Compound; Symmetry; Case; Functional; Remark; Result
non-crystalline Zn-Ge-W-In-O (cation ratio Zn:Ge:W:In = 44:30:20:6); -; -; r2SCAN+rVV10; a learned potential made the glass; "electronic dielectric constant ε_el 3.54; static relative permittivity 12.2"
Sr2Au2Sn3; Cmcm; -; r2SCAN meta-GGA; -; "ε″ (interband, 3 eV) 12; ε″ (interband, 5 eV) 5.7"
hexagonal TaSi2(11-21) surface; -; -; the study of adsorption in HSE06+D4 (starting from r2SCAN's structures); -; E_ads(H) from HSE06+D4 -0.36 eV
monoclinic C12H10MgO5S(010) surface; C2/c, no. 15; outermost layer S, subsurface 2 O, from the bulk band edges; r2SCAN+rVV10; -; surface ionization energy 6.00 eV
diamond (C); -; copper at an interstitial site; r2SCAN with HSE06 band edges; -; "charge-state transition level (+1/0) referenced to the VBM 3.31 eV; charge-state transition level (+1/0) under the CBM 1.99 eV; charge-state transition level (0/-1) referenced to the VBM 4.66 eV; charge-state transition level (0/-1) under the CBM 0.64 eV"
monoclinic Pt8NbTa2; C2/m, no. 12; -; r2SCAN meta-GGA; -; "ε″ (interband, 3 eV) 27; ε″ (interband, 5 eV) 12"
TlSr2CoO5; Cmc21; -; HSE06 hybrid DFT; -; calculated band gap 2.60 eV
EuCoO3; Pnma; -; r2SCAN+U; -; atomic volume 10.6 Å3/atom
tetragonal Al4GaP5; I-4, no. 82; -; PET-MAD-S 1.6 (machine-learned potential); -; wavenumber of the lowest-lying optical phonon at the Brillouin zone centre (negative if imaginary) 138.5 cm^-1
triclinic HgSb2F12; P-1, no. 2; -; HSE06 hybrid DFT; -; calculated band gap 5.25 eV
hexagonal Bi3Sr2Ba3; P63/mcm, no. 193; -; r2SCAN+rVV10; -; "average atomic basin volume of barium from Bader analysis 34.5 Å^3; average atomic basin volume of strontium from Bader analysis 23.1 Å^3; average atomic basin volume of bismuth from Bader analysis 57.6 Å^3"
monoclinic LiKN2H4S2O6; P21, no. 4; -; r2SCAN meta-GGA; -; "stiffness coefficient c11 38.3 GPa; stiffness coefficient c12 16.9 GPa; stiffness coefficient c13 14.9 GPa; stiffness coefficient c22 46.1 GPa; stiffness coefficient c23 18.6 GPa; stiffness coefficient c33 38.4 GPa"
TiPdAgAl; F-43m; -; r2SCAN meta-GGA; -; "ratio of absorption cross-section to particle volume for a small sphere suspended in water at wavelengths of 400 to 700 nm 14 μm²/μm³; ratio of absorption cross-section to particle volume for a small sphere suspended in water at wavelengths of 700 to 1350 nm 6.2 μm²/μm³"
alpha-TiNI; Pmmn, no. 59; -; r2SCAN+rVV10; -; "closest Ti–N contact distance 2.00 Å; closest Ti–I contact distance 2.81 Å"
rhombohedral Ti7Cu4S16; R3m, no. 160; -; r2SCAN meta-GGA; -; atomic volume 18.3 Å3/atom
monoclinic Ga2MnS4; Pm, no. 6; -; r2SCAN meta-GGA; -; "average atomic basin volume of manganese from Bader analysis 13.8 Å^3; average atomic basin volume of gallium from Bader analysis 12.6 Å^3; average atomic basin volume of sulfur from Bader analysis 28.5 Å^3"
orthorhombic HgCu2Cs2SeS2; Cmcm, no. 63; -; HSE06 hybrid DFT; -; calculated band gap 1.01 eV
tetragonal Sn6Ni4Y; I-42m, no. 121; -; r2SCAN+rVV10; -; formation energy -0.28 eV per atom
Ag2In2SeS3; C2; Sr on Ag's site; HSE06 hybrid DFT; -; "charge-state transition level (+1/0) referenced to the VBM 1.33 eV; charge-state transition level (+1/0) under the CBM 0.02 eV"
tetragonal Zn2CdMgSe4; I-42m, no. 121; n-type carriers; HSE06 + SOC; -; "Seebeck coefficient S at T = 900 K and doping concentration 1e+18 cm⁻³ -400 uV/K; Seebeck coefficient S at T = 900 K and doping concentration 1e+19 cm⁻³ -211 uV/K; Seebeck coefficient S at T = 900 K and doping concentration 1e+20 cm⁻³ -73 uV/K"
Ge2Sb2Se5; P-3m1; -; r2SCAN+rVV10; -; K_0 41 GPa
trigonal Nb3SBr3Cl4; P3m1, no. 156; -; r2SCAN+rVV10 shifted to the HSE06 gap; -; "n_∞ 2.60; ion-clamped dielectric constant 6.76; refractive index n (λ = 589 nm) 2.73; long-wavelength refractive-index anisotropy 0.326; birefringence at 589 nm 0.914; energy at which direct absorption first reaches 1 per micrometre 1.62 eV"
triclinic NbNa2Se3; P-1, no. 2; -; r2SCAN meta-GGA; -; formation energy -1.15 eV per atom
tetragonal IrNi6Cr; I4/mmm, no. 139; -; r2SCAN meta-GGA; -; "ratio of absorption cross-section to particle volume for a small sphere suspended in water at wavelengths of 400 to 700 nm 10 μm²/μm³; ratio of absorption cross-section to particle volume for a small sphere suspended in water at wavelengths of 700 to 1350 nm 3.0 μm²/μm³"
tetragonal PdRe4V2Ti3(110) surface; P4/mmm, no. 123; -; r2SCAN meta-GGA; -; surface energy γ 2.96 J/m^2
orthorhombic NiSc2Si3; Fmmm, no. 69; -; r2SCAN meta-GGA; -; density of states at the Fermi level 0.46 per eV per atom
KLi3SiO4; I4/m; -; r2SCAN meta-GGA; -; electronic contribution to the dielectric constant from r2SCAN 2.58
orthorhombic Sn2AgTeSe2; Cmc21, no. 36; -; r2SCAN+rVV10; -; density of states at the Fermi level 0.41 per eV per atom
monoclinic Ag6SeS2; C2/m, no. 12; -; r2SCAN meta-GGA; elastically unstable; stiffness coefficient c46 3.8 GPa
rhombohedral DyRbO2; R-3m, no. 166; nitrogen dopant on an oxygen site; r2SCAN with HSE06 band edges; -; "unpaired-spin count for q = +2 1; unpaired-spin count for q = +1 2; unpaired-spin count for q = 0 1; unpaired-spin count for q = -1 0.00"
hexagonal PtScAs; P-62m, no. 189; -; r2SCAN meta-GGA; -; "ratio of absorption cross-section to particle volume for a small sphere suspended in water at wavelengths of 400 to 700 nm 12 μm²/μm³; ratio of absorption cross-section to particle volume for a small sphere suspended in water at wavelengths of 700 to 1350 nm 3.8 μm²/μm³"
LaPd2Si3; I4/mmm; -; r2SCAN meta-GGA; -; "unscreened plasma energy of the conduction electrons 4.19 eV; lowest unscreened intraband plasma energy over electric-field directions 2.59 eV; lowest plasmon energy ħω_pl 14.97 eV; plasmonic figure of merit −ε′/ε″ at 633 nm 0.04; solar absorptance of an opaque sample 43 %; VLT (10 nm film) 33 %"